DFT results

Q: What does HSE06+D3 give for MnSnSb2 (I-42d)?
A: The theoretical minimum direct band gap is 1.52 eV and the mass density is 5.44 g/cm3.

Q: What does HSE06 + spin-orbit coupling give for Ba2Cu3P4 (Ibam)?
A: The Sa (undoped, 300 K) is -3 uV/K, the Sa (undoped, 600 K) is -8 uV/K, the Sa (undoped, 900 K) is -10 uV/K, the intrinsic b-axis thermopower at 300 K is 4 uV/K, the intrinsic b-axis thermopower at 600 K is 6 uV/K and the intrinsic b-axis thermopower at 900 K is 6 uV/K.